Calculated properties

[r²SCAN] CsMgCl3·6H2O (001) (C2/c, no. 15), half a plane of CsCl2 termination above H, from the bulk band edges: surface electron affinity χ = 1.37 eV
[r²SCAN] MgAlF5 (101) (Immm, no. 71), half a plane of AlF2 termination above F, from the bulk band edges: surface electron affinity χ = 1.77 eV
[HSE06] Li2U3O7(PO4)2 (001) (I4_1/amd, no. 141), UO2 termination above 2 O, from the bulk band edges: surface electron affinity χ = 3.30 eV
[r²SCAN] half-Heusler YPdBi (100) (F-43m, no. 216), half a plane of Pd termination above YBi, from the bulk band edges: surface electron affinity χ = 3.39 eV